First-principles data

Crystal, Symmetry, Functional, Result
BiNaO₃, No. 63, r2SCAN, unit-cell volume 263.8 Å³; number of formula units Z 4
AgGaSe2, P-4m2, LDA, unit-cell volume 94.57 Å³; number of atoms in the cell 4
inverse Heusler Mn2CoSi, F-43m, MACE-MPA-0 (machine-learned potential), unit-cell volume 173.5 Å³; number of atoms in the cell 16
Ga₂IrZr₅, No. 139, r2SCAN, unit-cell volume (Z = 2) 306.7 Å³; volume per atom 19.17 Å³
Pt₂YMg, No. 123, r2SCAN, unit-cell volume 74.08 Å³; number of formula units Z 1
K2AgIrCl6, P-3m1, PBEsol, unit-cell volume 269.8 Å³; number of formula units Z 1; volume per atom 26.98 Å³
Sn₄IrRh₃, No. 6, r2SCAN, unit-cell volume (8 atoms) 151.3 Å³
Ga₂AlP₃, No. 119, SevenNet-0 (machine-learned potential), unit-cell volume (Z = 2) 250.6 Å³